{"compound": "CaPtO3(001) (Cmcm) on a SiC2N4(100) (Pn-3m) substrate", "method": "r2SCAN+rVV10", "shortest distance across [Å]": 1.58}